Simulation summary

Compound	Space group	Functional	Result
Sc4InGaN6	Pm	DFT-r2SCAN	unit cell volume (Z = 1) 135.4 Å³
NbTa$_{4}$C$_{4}$	I4/m	DFT-r2SCAN	unit cell volume (Z = 2) 218.9 Å³; volume per atom 12.16 Å³
Sn$_{2}$FeMoLa$_{2}$	P$\bar{4}$m2	SevenNet-0 (machine-learned potential)	volume of the conventional unit cell (6 atoms) 152.9 Å³
Mo (molybdenum)	-	CHGNet 0.3.0 (machine-learned potential)	unit-cell volume 31.82 Å³; number of atoms in the cell 2
CuNaC$_{2}$	P4/mmm	DFT-r2SCAN	cell volume (Z = 1) 68.04 Å³
Mn2Al2O7	P2/m	DFT-r2SCAN	unit cell volume (Z = 4) 421.1 Å³
GaO(OH)	R3m	DFT-r2SCAN	cell volume V (hexagonal axes) 105.6 Å³; number of formula units Z 3
Pu$_{2}$NaF$_{8}$	P$\bar{1}$	DFT-r2SCAN	cell volume (Z = 1) 151.2 Å³